{"formula": "C₁₂H₁₄Cl₂I₄N₂Pb", "sg": "No. 14", "xc": "r²SCAN+rVV10", "hole mass (along c) [m_e]": 0.49, "hole mass (along b) [m_e]": 0.53}
{"formula": "ordered Ba₀.₂Ca₀.₈", "sg": "No. 71", "xc": "r²SCAN", "volume [Å³/atom]": 48.1}
{"formula": "Y₂RuGa", "sg": "No. 123", "xc": "r²SCAN", "interband ε2 (3 eV)": 15, "interband ε2 (5 eV)": 7.7}
{"formula": "Zr₂PtSb₄", "sg": "No. 115", "xc": "r²SCAN+rVV10", "magnetic moment [μB/atom]": 0.00}
{"formula": "VPd₄Pt₄", "sg": "No. 139", "xc": "r²SCAN", "unscreened plasma energy of free electrons [eV]": 4.80, "least unscreened plasma energy over polarisations [eV]": 4.53, "plasmonic quality −ε1/ε2 at 633 nm": 0.79, "sunlight absorbed by an opaque piece [%]": 24, "daylight through a 10 nm film [%]": 14, "width of hyperbolic range [eV]": 0.00}
{"formula": "AgCdAsO₄", "sg": "No. 43", "xc": "HSE06", "calculated least direct gap [eV]": 2.31, "calculated band gap with spin-orbit coupling [eV]": 2.10}
{"formula": "Dy₂Fe₁₄Al₃", "sg": "No. 166", "xc": "r²SCAN", "mean Bader basin volume (Dy) [Å³]": 16.1, "mean Bader basin volume (Fe) [Å³]": 15.2, "mean Bader basin volume (Al) [Å³]": 7.7}
{"formula": "NiMo₂Re₂S₈", "sg": "No. 44", "xc": "r²SCAN", "electron effective mass [m_e]": 2.20}
{"formula": "ZnTi₃N₂", "sg": "No. 194", "xc": "r²SCAN", "elastic constant (C11) [GPa]": 356, "elastic constant (C12) [GPa]": 75.3, "elastic constant (C13) [GPa]": 112, "elastic constant (C33) [GPa]": 274, "elastic constant (C44) [GPa]": 113}
{"formula": "SO₃", "sg": "No. 14", "case": "biaxial ε_∥ = +2%, (001) plane", "xc": "HSE06+D3(BJ)", "calculated smallest direct gap [eV]": 7.511, "median energy of the optical transitions [eV]": 13.12}
{"formula": "Nb₆PdGa", "sg": "No. 200", "xc": "r²SCAN", "formation energy [eV/atom]": -0.20}
{"formula": "Mg2Ag5Sn", "sg": "Pbam", "case": "(010) surface", "xc": "r²SCAN", "work function [eV]": 4.26}
{"formula": "Ca₂MnVO₇", "sg": "No. 8", "xc": "r²SCAN+U", "electron effective mass [m_e]": 3.60}
{"formula": "Ba5La3Ga4O16", "sg": "P1", "xc": "HSE06", "calculated gap of one spin [eV]": 5.65}
{"formula": "Pd", "xc": "r²SCAN", "Curie temperature [K]": 445, "mean field temperature [K]": 522, "Curie Weiss temperature [K]": 522, "magnon bandwidth [meV]": 883, "measured": "Curie-Weiss temperature -228 K (fcc, from high-temperature Curie-Weiss fit)"}
{"formula": "La₂Pt₄CuAl₃", "sg": "No. 115", "xc": "r²SCAN", "width of hyperbolic range [eV]": 0.00, "mean interband ε2 from 800 to 2500 nm": 37}